Computed values

Task: estimate the DFT-PBEsol result for In₂BPSb₂ (space group I-4m2).
Answer: formation enthalpy 0.2 eV atom⁻¹

Task: estimate the DFT-r2SCAN result for Cr₃Sc₂O₁₂ (space group Pbcn).
Answer: formation enthalpy -2.4 eV atom⁻¹

Task: estimate the RPBE result for RuZr₂C (space group P6₃/mmc) (remark: doubtful: it includes the strain energy of another functional's geometry).
Answer: formation enthalpy -0.5 eV atom⁻¹

Q: What does DFT-r2SCAN give for Sn₂Pt₃Li (space group P6/mmm)?
A: The formation enthalpy is -0.5 eV atom⁻¹.

Q: What does SevenNet-0 (machine-learned potential) give for NbWC₂ (space group Imm2)?
A: The formation enthalpy is -0.1 eV atom⁻¹.

Task: estimate the DFT-r2SCAN result for AuKCs (space group Pnma).
Answer: formation enthalpy -0.2 eV atom⁻¹

Task: estimate the DFT-r2SCAN result for CuNiCaP₂ (space group I-4m2).
Answer: formation enthalpy -0.8 eV atom⁻¹

Task: estimate the DFT-PBE result for Os₂Ta₇B₄ (space group Immm).
Answer: formation enthalpy -0.6 eV atom⁻¹